TiCoAl$_{2}$ in Fm$\bar{3}$m; DFT (PBE); unit-cell volume (Z = 4): 222.9 Å³
Ca2MgSbAs in Cmc21; r2SCAN+rVV10; unit cell volume (Z = 4): 552.2 Å³; volume per atom: 27.61 Å³
LaYIn$_{2}$Sc$_{4}$Te$_{4}$ in I4mm; vdW-DF2; volume of the conventional unit cell (24 atoms): 725.4 Å³
UNiGa$_{5}$ in P4/mmm; DFT-LDA (remark: not the ground state); cell volume V (Z = 1): 113.2 Å³
Rb$_{2}$HgVCl$_{6}$ in P$\bar{3}$m1; r2SCAN+U; conventional cell volume: 285.3 Å³; number of formula units Z: 1
CsCl-type ZrIr; SevenNet-0 (machine-learned potential); conventional cell volume (Z = 1): 36.49 Å³
Y$_{2}$ZrScP$_{2}$ in Immm; r2SCAN meta-GGA; conventional cell volume (12 atoms): 250.2 Å³; volume per atom: 20.85 Å³
Hf$_{2}$Ti$_{2}$NbN$_{5}$ in Cm; DFT (PBEsol); cell volume: 208.7 Å³; number of atoms in the cell: 20